Calculated properties

Compound  Symmetry  Theory  Result
cristobalite-like germanium diselenide  I-42d, No. 122  PET-OMat-S (machine-learned potential)  volume of the conventional unit cell (Z = 4) 359.4 Å³; volume per atom 29.95 Å³
Nb2MnFe3  P63/mmc, No. 194  r2SCAN meta-GGA  volume of the conventional unit cell (12 atoms) 165.0 Å³
diamond (carbon)  -  MACE-MPA-0+D3(BJ) (machine-learned potential)  volume of the conventional unit cell (8 atoms) 45.14 Å³; volume per atom 5.642 Å³
NdNiGe4  Cmmm, No. 65  DFT (PBE)  volume of the conventional unit cell 470.2 Å³; number of atoms in the cell 24
HfSn2PtS8  C2/m  PET-OMAD-S (machine-learned potential)  volume of the conventional unit cell (24 atoms) 528.0 Å³
Cd3Zn2Te5  I-4m2, No. 119  PET-OMat-S (machine-learned potential)  volume of the conventional unit cell (20 atoms) 670.3 Å³
Cu2SiSe3  Cc, No. 9  DFT (PBEsol)  volume of the conventional unit cell (Z = 4) 486.1 Å³
Ti2V3CN4  P-6m2, No. 187  PET-OMat-S (machine-learned potential)  volume of the conventional unit cell (Z = 1) 92.04 Å³
Rb2MgO2  Ibam, No. 72  r2SCAN meta-GGA  volume of the conventional unit cell 379.1 Å³; number of formula units Z 4
PtTaRu2  Fm-3m, No. 225  DFT (PBEsol)  volume of the conventional unit cell 238.1 Å³; number of atoms in the cell 16
Pb2SnZnTe4  C2/m, No. 12  DFT (PBEsol)  volume of the conventional unit cell (Z = 2) 478.5 Å³
Hf4C3N  R-3m, No. 166  DFT (PBEsol)  volume of the conventional unit cell (hexagonal axes, 24 atoms) 289.4 Å³
InGa4P2As3  I-4m2, No. 119  DFT (PBEsol)  volume of the conventional unit cell (20 atoms) 453.1 Å³
bcc cobalt  -  DFT (PBEsol)  volume of the conventional unit cell 21.31 Å³; number of atoms in the cell 2
CsCl-type cesium iodide  -  DFT (PBE)  volume of the conventional unit cell 95.14 Å³; number of formula units Z 1
OsSi2P4  Pc  SCAN  volume of the conventional unit cell (14 atoms) 226.1 Å³
MgGa2O3Se  P1, No. 1  SevenNet-l3i5 (machine-learned potential)  volume of the conventional unit cell 112.4 Å³; number of atoms in the cell 7
ZrMo2N  P4/nmm, No. 129  PET-MAD-S 1.6 (machine-learned potential)  volume of the conventional unit cell (8 atoms) 112.7 Å³; volume per atom 14.09 Å³
V3MoC4  Imma, No. 74  DFT (PBEsol)  volume of the conventional unit cell (32 atoms) 292.0 Å³
Ca2AgBi  Fm-3m, No. 225  r2SCAN+rVV10  volume of the conventional unit cell 437.0 Å³; number of atoms in the cell 16
SrHfS3  Cmcm  DFT (PBEsol)  volume of the conventional unit cell (40 atoms) 914.3 Å³
LuScIn2  P4/mmm, No. 123  r2SCAN meta-GGA  volume of the conventional unit cell 93.72 Å³; number of atoms in the cell 4
CsAlSTe  Pmm2  r2SCAN meta-GGA  volume of the conventional unit cell 142.7 Å³; number of atoms in the cell 4
Ga2Ti2O7  P21/c, No. 14  DFT (PBEsol)  volume of the conventional unit cell 274.1 Å³; number of formula units Z 2